Calculated properties

Q: What does r²SCAN give for gamma-Ni₃₁Si₁₂?
A: The unit cell volume (Z = 1) is 457.9 Å³.

Task: estimate the HSE06 result for Mo₂Ru₅Cu [Amm2].
Answer: volume of the unit cell 216.4 Å³ and number of atoms in the cell 16

Task: estimate the r²SCAN result for BaPt4Ag [F-43m].
Answer: cell volume V 464.5 Å³ and number of atoms in the cell 24

Task: estimate the r²SCAN result for NaCa₂Zn₄N₄F [P2₁/m].
Answer: unit cell volume (24 atoms) 301.0 Å³

Task: estimate the MACE-MPA-0 (machine-learned potential) result for Ti₄CuSi₄ [C2/m].
Answer: cell volume (Z = 2) 259.4 Å³

Q: What does r²SCAN+SOC give for Au₂HPS₄ [P1]?
A: The volume of the unit cell is 191.8 Å³ and the number of formula units Z is 1.

Q: What does PBEsol give for LiNaO [P4/nmm]?
A: The cell volume V (6 atoms) is 60.42 Å³.

Q: What does PET-MAD-S 1.6 (machine-learned potential) give for TiNb [I4₁/amd]?
A: The unit cell volume (Z = 8) is 283.7 Å³.